Simulation summary

crystal  method  interface energy [J/m²]
interface between VB and InP (100)  r2SCAN  1.50
Ag on InAlAs2(110)  r2SCAN  0.752
interface between TiSi2 and InGaAs2 (001)  r2SCAN  1.26
interface between NbNi3 and InAs (100)  r2SCAN  0.79
interface between ZrNi2Si2 and 4H-SiC (0001)  r2SCAN  1.44
interface between PdSi and Si (111), with As segregated at the interface  r2SCAN  0.92
interface between TiGe2 and CdSe (0001)  r2SCAN  0.53
interface between YIn and Si (100)  r2SCAN  -0.01